Calculated properties

Compound, Symmetry, System, Functional, Result
Cr2Ni9Zn, P4/mmm, -, r²SCAN, Cr 3d partial density of states at the Fermi level per eV per Cr atom 1.27; Ni 3d partial density of states at the Fermi level per eV per Ni atom 1.04; Zn 3d partial density of states at the Fermi level per eV per Zn atom 0.015
CoPt3Pd4, C2/m, on the lattice of CoPt3Ni4, HSE, calculated band gap 0.00 eV
LaCrOS2, Pnma, -, r²SCAN shifted to the HSE06 gap, a-axis refractive index at 589 nm 2.76; b-axis refractive index at 589 nm 3.24; index of refraction along c at a wavelength of 589 nm 2.91
BiInSn2S5, Cmc2_1, -, HSE, calculated band gap 1.71 eV